Computed values

crystal	symmetry	case	method	bulk modulus B [GPa]
tetragonal AuPt5	P4/mmm, No. 123	-	r²SCAN	242
orthorhombic Al2Ga3InN6	Pmm2, No. 25	-	PET-OMAD-S+D3(BJ) (machine-learned potential)	182
orthorhombic ClHoO3Te	Pnma, No. 62	-	r2SCAN+rVV10	51
hexagonal N2Sc3Zn	P63/mmc, No. 194	-	r²SCAN	125
monoclinic HgC4N2H4Br2	C2/m, No. 12	-	r2SCAN+rVV10	19
tetragonal BeMgTe4Zn2	I-4, No. 82	-	r²SCAN	48
triclinic Cu8MgO16Y3	P1, No. 1	-	r2SCAN+U	159
triclinic C18H20Ag2N4O6S2	P-1, No. 2	-	r2SCAN+rVV10	16
cubic C6FeMnN6Rb2	Fm-3m, No. 225	at the lattice parameters of Cs2MnFeC6N6	SevenNet-0 (machine-learned potential)	72
monoclinic BiO4Ru	P21, No. 4	-	r²SCAN	130
tetragonal HfMgO6W	P42nm, No. 102	-	r²SCAN	185
trigonal MnSeTe	P3m1, No. 156	-	r2SCAN+rVV10	39
zirconium tin carbide MAX phase	-	-	LDA	147
YScPd2	P4/mmm	-	r²SCAN	107
rhombohedral F6NiZn	R-3, No. 148	-	r²SCAN	48
orthorhombic CoCuS2Y4	Amm2, No. 38	-	SevenNet-0 (machine-learned potential)	80
orthorhombic Co6Sm3Sn5	Immm, No. 71	-	r²SCAN	92
tetragonal GaNb	I41/amd, No. 141	-	r²SCAN	168
tetragonal Ag2CuY3	P4/mmm, No. 123	-	r²SCAN	73
orthorhombic Na2PtSe2	Cmc21, No. 36	-	r²SCAN	37
La2NiRu2	Immm	-	r²SCAN	104
orthorhombic BiO2 (bismuth dioxide)	Pnna, No. 52	-	r²SCAN	88
rhombohedral Cu6Pd3Pt2	R-3m, No. 166	-	r²SCAN	189
orthorhombic Ga5NiSc6	Cmmm, No. 65	-	r²SCAN	88
orthorhombic GaSi2Y6	Immm, No. 71	-	r²SCAN	63
tetragonal NaO2Pr	I41/amd, No. 141	-	r²SCAN	90
rhombohedral Cu3Pd3Ti2	R32, No. 155	-	r²SCAN	173
tetragonal BaBiLi	P4/nmm, No. 129	-	GGA-PBEsol	30
orthorhombic CuGeTiZn	Pmmm, No. 47	-	HSE06	125
orthorhombic Al3MgZn2	Cmmm, No. 65	-	GGA-PBEsol	73
monoclinic N8Ta5W3	C2/m, No. 12	-	HSE06	385
tetragonal ordered Hf1.5Ti0.5Rh	P4/mmm, No. 123	-	r²SCAN	154